{"formula": "NbS3-I", "sg": "P-1", "xc": "r2SCAN with spin–orbit coupling", "remark": "The undoped crystal's own electrons and holes change the coefficient by 10 μV/K or more up to 10¹⁹ per cm³ at 600 K and up to 10²⁰ at 900 K, and the second set's often at heavier doping and lower temperature too. Those values, of which some even have their sign reversed, hang on the gap, and on giving electrons and holes the same relaxation time. r2SCAN usually makes a gap too narrow. HSE06 gives these bands a gap of 1.09 eV", "undoped electrical conductivity over relaxation time at 300 K [×10¹⁸ per Ω m s]": 0.00066, "undoped electrical conductivity over relaxation time at 600 K [×10¹⁸ per Ω m s]": 0.15, "undoped electrical conductivity over relaxation time at 900 K [×10¹⁸ per Ω m s]": 1.2}
{"formula": "HgCd2S3 (mercury cadmium sulfide)", "sg": "#36", "xc": "r2SCAN with spin–orbit coupling", "remark": "The undoped crystal's own electrons and holes change the coefficient by 10 μV/K or more up to 10¹⁸ per cm³ at 900 K, and the second set's often at heavier doping and lower temperature too. Those values hang on the gap, and on giving electrons and holes the same relaxation time. r2SCAN usually makes a gap too narrow. HSE06 gives these bands a gap of 1.60 eV", "undoped electrical conductivity over relaxation time at 600 K [×10¹⁸ per Ω m s]": 0.00025, "undoped electrical conductivity over relaxation time at 900 K [×10¹⁸ per Ω m s]": 0.013}